DFT results

Formula & Symmetry & System & Functional & Remark & Result \\
\hline
GeSb2Zn & P-4m2 & - & r2SCAN & - & magnetic moment per atom 0.00 Bohr magnetons per atom \\
Cu2In2NiPdZr2 & P-4m2 & (001) surface, top layer a half layer of PdCu, then ZrIn & r2SCAN & - & γ_avg 1.80 J/m²; average isotropic surface stress (positive = tensile) 2.0 N/m \\
Ca3GeN3 & R-3 & at 300 K & r2SCAN & - & cubic anharmonic force as a percentage of the harmonic force at classical thermal displacements 16; percentage contribution of four-phonon processes to the scattering of heat-carrying phonons 4; wave-like tunneling share of κL in percent 5 \\
Y3Sc2Mg & P4/mmm & - & r2SCAN & - & g(EF) 0.75 per eV per atom \\
Fm-3m NaF(100) on I-42d CuGaS2(101) & - & - & r²SCAN+rVV10 & - & separation work 0.234 J/m²; minimum distance across the interface d_min 2.16 Å; interface dipole (ID) -0.919 eV \\
PdSi on Si(111), with segregated P & - & - & r²SCAN with HSE06 band edges & this method failed its lab check & ΦBn 0.78 eV; ΦBp 0.34 eV \\
NPt2Zr4 & Fd-3m & neutral Zr monovacancy (VZr), site 48f at 0.44 0.12 0.12, Zr-rich & r2SCAN & - & defect formation energy (no ionic relaxation) 4.49 eV; total magnetic moment change ΔM 0.0 μB \\
ZrSi2 on Si(001), with segregated O & - & - & r²SCAN with HSE06 band edges & this method failed its lab check & ΦBn 0.33 eV; ΦBp 0.79 eV \\
CsFe2I8Tl & P-3 & - & r²SCAN+U+rVV10 & - & absolute local spin moment on Fe including SOC 3.80 μB \\
Ruddlesden–Popper La2Li2O10Ti3 & - & - & r2SCAN & - & total (electronic + ionic) dielectric constant 107.0 \\
AsP2 & C2/m & - & r²SCAN+rVV10 & - & plasma energy 3.41 eV; rms Fermi velocity ⟨v_F²⟩^(1/2) 9.77 ×10⁵ m/s; electrical resistivity times electron MFP 41.8 ×10⁻¹⁶ Ω m²; lowest free-carrier plasma energy 0.46 eV; maximum plasma frequency 5.81 eV; resistivity scaling figure of merit ρλ for the best axis 14.5 ×10⁻¹⁶ Ω m² \\
Ba2SmOsO6 & Fm-3m & - & r²SCAN and HSE06 & has imaginary modes & ion-clamped dielectric constant 4.78; index of refraction (n) 2.19; linear birefringence 0.000; sub-bandgap reflectance 0.139; electronic polarizability αe 20.2 Å³ per formula unit; ωLO,max 724 cm^-1 \\
ErGa3 on 4H-SiC(0001) & - & - & r2SCAN & - & interface energy E_int 1.66 J/m² \\
KNb0.25Sb0.75O3/CaSnO3 on CaSnO3(001) & - & - & a dielectric-dependent hybrid with spin–orbit coupling & - & valence band offset ΔEv (positive if lower in the second layer) 0.337 eV; computed energy gap of the first layer 3.327 eV; computed energy gap of the second layer 4.986 eV \\
AlNZr3 & Cmcm & dilute As impurity & r2SCAN & it replaces Al & heat of solution ΔH_sol at the solubility limit 0.14 eV; volume change -4.2 Å³ per solute atom \\
β-Y2NCl3 & C2/m & at 300 K & r2SCAN & - & median heat-carrier speed in the most thermally conductive direction 2.2 km s⁻¹; κ-weighted median phonon lifetime for transport along the most conductive direction 7.5 ps \\
La2Zn2O5 & Pnma & La vacancy, in the growth that favours it most & r²SCAN with HSE06 band edges & further charges may be stable & E_f(q = -3, EF = E_VBM) 3.93 eV \\
Mg2O4Sn & P4_122 & (110) surface, top layer a half layer of Mg, then MgO2, from the bulk band edges & HSE06 & - & conduction band minimum below the vacuum level 2.58 eV \\
Al4GaSb5 & Imm2 & H interstitial (H_i) & r²SCAN+rVV10 with HSE06 band edges & - & zero-phonon line energy E_ZPL for capture of a hole by the defect with charge 0 0.93 eV; lattice reorganization energy λ (h⁺ capture, initial q = 0) 0.29 eV; mean phonon energy Eph for capture of a hole by the 0 charge state 150 meV; classical activation energy for non-radiative capture of a hole by the defect with charge 0 0.35 eV; PL peak position for radiative hole capture by the 0 charge state 0.64 eV; 300 K emission peak width (FWHM) for capture of a VBM hole by the 0 charge state 0.49 eV \\
SrNi2Si3 & Cmcm & - & r2SCAN & - & stiffness coefficient c44 63.8 GPa; stiffness coefficient c55 60.9 GPa; stiffness coefficient c66 36.8 GPa \\
Ag6NpCl12 & R-3 & - & r²SCAN+U & - & occupied Cl 3p band center relative to the Fermi level -2.90 eV \\
TlFeCl6 & R-3 & spins parallel & GAM & - & maximum local spin moment 3.854 μB \\
Al4La5 & C2/m & - & r2SCAN & - & ΔEf -0.38 eV per atom \\
rock salt CV & Fm-3m & - & PBEsol+DMFT & - & maximum PM-phase persistent d-shell moment 0.108 μB; max. d-shell μ_inst 1.723 μB; quasiparticle mass renormalisation 1.184 \\